ordered ZnS0.4Se0.4Te0.2 (No. 119) by Stillinger-Weber (force field) → lowest optical-branch frequency at the BZ center (negative for an imaginary mode) 54.25 1/cm
Th3PoO8 (Cm) by r²SCAN → crystal density 9.90 g/cm³, energy above the lowest-energy combination of other phases 23 meV per atom, cohesive energy 6.96 eV/atom
ordered Hg0.5Cd0.5Po (No. 160) by r²SCAN+rVV10 → interband imaginary permittivity ε″ at 3 eV 7.2, interband imaginary permittivity ε″ at 5 eV 6.5
AlNaSe2 (No. 122) by GGA-PBEsol → Debye temperature from elastic constants 163.3 K
MoNi (No. 51), +4.5% shear deformation between [001] and [100] by revTPSS → DOS within ~0.2 eV of E_F 0.890 states/eV per atom, average electron speed at the Fermi level 3.239 10⁵ m/s
In2La6Ru (No. 189) by r²SCAN → worst-axis ρ_0λ 36.8 ×10⁻¹⁶ Ω m², spin polarization of the current 22 %
Sr2Pd3CuZn4 (P-4m2) by r²SCAN → unscreened free-carrier plasma energy ħω_p 4.79 eV, lowest principal unscreened plasma frequency 3.27 eV, lowest plasmon energy 10.66 eV, plasmonic figure of merit −ε′/ε″ at 633 nm 1.1, solar absorptivity of the opaque material 29 %, visible light transmittance of a 10 nm film 37 %
CuLaNiY (No. 38) by r²SCAN (remark: metallic, and in good metals electrons carry most of the heat) → κ_e (Wiedemann–Franz, 300 K) 13 W/m·K, B/G 3.67, v_l 3.56 km/s, transverse speed of sound 1.59 km/s, average speed of sound 1.80 km/s, θ_Debye 190 K, minimum lattice thermal conductivity κ_min 0.47 W/m·K
Fm-3m Ar(111) on R3m MoS2(0001) by r²SCAN+rVV10 with HSE06 band edges → valence band offset of the film with respect to the substrate -5.25 eV, conduction band offset of the film with respect to the substrate 3.75 eV
AlMgSe4Y (No. 74), F replacing Se (F_{Se}), Wyckoff site 8h, x = 0, y = 0.01, z = 0.75 by r²SCAN+rVV10 with HSE06 band edges → E(+/0) - E_VBM 1.37 eV, E_CBM - E(+/0) 0.02 eV
lithium zinc niobate (No. 74) by r²SCANh → ε_inf 4.18, lowest optical phonon frequency ω_opt(Γ) -75 1/cm, ω_max(Γ) with LO–TO splitting 842 1/cm
AlAsIn2P2 (No. 156), +0.8% isotropic strain within the (0001) plane by HSE → calculated energy band gap 1.38 eV
MoNbO6Sr2 (No. 225) by HSE → largest sphere-integrated Mo moment magnitude 1.50 μB
Mg5O6V (No. 12), (131) surface plane by r²SCAN+U → γ_surf 1.14 J/m²
MnRhSb (No. 216) by r²SCAN → Re ε_r at 633 nm wavelength 4.6, dielectric loss factor ε″ at 633 nm wavelength 11
Ba2NiB2O6 (C2/m), (100) surface, 12.3 Å film by PBEsol+DMFT → maximum dynamically screened moment of a d shell in the paramagnetic state 1.893 μB, largest instantaneous d-shell magnetic moment 1.921 μB
amorphous Ge50Si14Se21Te15 by r²SCAN with HSE06's shift (remark: a learned potential made the glass) → real part of the refractive index at 1550 nm 4.086
Mg5MnS6 (No. 12) by r²SCAN → effective mass of holes in the [101] direction 1.7 m0, effective mass of holes in the b direction 2.2 m0, effective mass of holes in the [10−1] direction 2.8 m0
ordered YSc0.5In0.5N2 (No. 65), P = 4 GPa by GGA-PBEsol → calculated energy band gap 0.73 eV
C2H9Ag2N2S3Sb (No. 7) by r²SCAN (remark: signs depend on the cell's orientation) → second-harmonic generation coefficient d13 -5.53 pm/V, second-harmonic generation coefficient d31 4.89 pm/V, second-harmonic generation coefficient d11 3.14 pm/V, second-harmonic generation coefficient d32 -0.83 pm/V, second-harmonic generation coefficient d33 0.80 pm/V, second-harmonic generation coefficient d12 0.33 pm/V
CaHfO12S3 (No. 161) by r²SCAN → vibrational free energy F_vib at T = 50 K 93 meV per atom, vibrational free energy F_vib at T = 100 K 91 meV per atom, vibrational free energy F_vib at T = 200 K 80 meV per atom, vibrational free energy F_vib at T = 298 K 63 meV per atom, vibrational free energy F_vib at T = 600 K -19 meV per atom, vibrational free energy F_vib at T = 1000 K -180 meV per atom
Pd8Se2Te (No. 12) by HSE → calculated energy band gap 0.00 eV
germanium(II) oxide (No. 87) by r²SCAN+rVV10 → avg. Bader vol. (Ge) 20.1 Å3, avg. Bader vol. (O) 13.7 Å3
Al3Co2Cu (No. 139), +2.25% shear deformation between [100] and [001] by rev-vdW-DF2 → DOS within ~0.4 eV of E_F 0.503 states/eV per atom
PPdRu (No. 216) by SevenNet-l3i5 (machine-learned potential) → V/N 14.8 Å³ per atom
Cl6Cs2S (No. 225) by r²SCAN+rVV10 → 5p-projected electron count per Cs site in the occupied bands 6.0, barycentre of the filled part of the Cs 5p band referenced to the valence band edge E_v -6.00 eV, 3p-projected electron count per S site in the occupied bands 3.1, 3p-projected electron count per Cl site in the occupied bands 5.4, barycentre of the filled part of the Cl 3p band referenced to the valence band edge E_v -1.54 eV
BaCo2O7Si2 (No. 15) by r²SCAN+U → Si a-axis RMS displacement at 298 K 0.080 Å, root mean square displacement (RMSD) of Si along the crystallographic b axis at 298 K 0.073 Å, rms vibrational amplitude of silicon in the c direction at 298 K 0.078 Å, O a-axis RMS displacement at 298 K 0.110 Å, root mean square displacement (RMSD) of O along the crystallographic b axis at 298 K 0.098 Å, rms vibrational amplitude of oxygen in the c direction at 298 K 0.102 Å
CaRu4Y (No. 216) by r²SCAN → crystal density 8.26 g/cm³
AlBNSb (No. 156), P = 4 GPa by rev-vdW-DF2 → DOS within ~0.4 eV of E_F 0.155 states/eV per atom
Ba3FeSe6U (No. 167) by r²SCAN+rVV10 → barycentre of the filled part of the U 5f band referenced to the valence band edge E_v -0.66 eV, 4p-projected electron count per Se site in the occupied bands 5.0, barycentre of the filled part of the Se 4p band referenced to the valence band edge E_v -2.51 eV
CsO8PtS2 (No. 2), temp. 300 K by r²SCAN → cubic force at classical thermal amplitudes (% of harmonic) 14
Cu2S3SiTeZn (No. 8) by r²SCAN → C44 48.1 GPa, C55 46.5 GPa, C66 21.8 GPa, C15 -0.5 GPa, C25 -2.3 GPa, C35 0.4 GPa